Calculated properties

triclinic C13H18N2O6 in P-1, #2; r²SCAN+rVV10; average electron effective mass: 4.70 m_0
monoclinic Tm5Re2O12 in C2/m, #12; PBEsol+U; optical permittivity ε_opt: 5.54; ionic permittivity: 10.9; refractive index (RI): 2.35; birefringence δ: 0.455; sub-gap reflectivity R: 0.163; αe: 33.9 Å³ per formula unit